Simulation summary

Formula, Space group, Method, Result
ScGe₂, P2₁/m, optPBE-vdW, unit cell volume (Z = 2) 113.2 Å³
C₄H₃Cl₂NS, P2₁/c, r²SCAN+D3(BJ), conventional cell volume 627.6 Å³; number of formula units Z 4
CdZn₄Se₅, R3m, Stillinger-Weber (force field), cell volume (hexagonal axes) 710.8 Å³; number of formula units Z 3; volume per atom 23.69 Å³
LaCu₂Ga, R3̄m, AM05, unit cell volume (hexagonal axes) 226.8 Å³; number of atoms in the cell 12